DFT results

| crystal | space group | functional | result |
|---|---|---|---|
| Ca2Ta2O7 | Fd-3m | MACE-MPA-0+D3(BJ) (machine-learned potential) | unit cell volume (Z = 8) 1155 Å³ |
| orthorhombic AgCo₂Zr₂ | Immm, #71 | r2SCAN | unit-cell volume (10 atoms) 163.4 Å³; volume per atom 16.34 Å³ |
| orthorhombic AgRb₂F₃ | Immm, #71 | r2SCAN | volume of the unit cell 232.8 Å³; number of atoms in the cell 12 |
| cubic In₂Rh | Fm3̄m, #225 | PET-MAD-S 1.6 (machine-learned potential) | unit cell volume (12 atoms) 253.4 Å³; volume per atom 21.12 Å³ |
| Na5Mn3P4 | P-42m | r2SCAN | volume of the conventional unit cell 236.6 Å³; number of formula units Z 1 |
| GaN | - | LAK | unit cell volume (4 atoms) 47.10 Å³ |
| triclinic C₄H₅F₃O₃ | P1̄, #2 | r²SCAN+D4 | unit cell volume 289.2 Å³; number of formula units Z 2 |
| triclinic HgBaGe₂O₆ | P1̄, #2 | r2SCAN | unit cell volume 913.2 Å³; number of atoms in the cell 60 |
| orthorhombic CoCu₂SiO₄ | Pmn2₁, #31 | PBE+U | cell volume (Z = 2) 185.0 Å³ |
| trigonal Sb₂Po₂Se | P3̄m1, #164 | r²SCAN+D4 | unit cell volume 163.4 Å³; number of formula units Z 1 |
| orthorhombic AgMo | Pmma, #51 | PBE | unit cell volume 66.06 Å³; number of atoms in the cell 4; volume per atom 16.51 Å³ |
| cubic AmCuFr₂Br₆ | Fm3̄m, #225 | r²SCAN+rVV10 | unit-cell volume 1339 Å³; number of atoms in the cell 40 |
| monoclinic SnPbSr₂O₆ | P2₁/c, #14 | r2SCAN | unit cell volume (20 atoms) 280.1 Å³ |
| monoclinic MoS | Pm, #6 | r²SCAN+rVV10 | cell volume V (80 atoms) 1388 Å³ |
| tetragonal HfSiAs | P4/nmm, #129 | r2SCAN | cell volume 106.0 Å³; number of formula units Z 2; volume per atom 17.67 Å³ |
| CuAlO2 | P4mm | PBEsol | volume of the unit cell (Z = 1) 41.95 Å³ |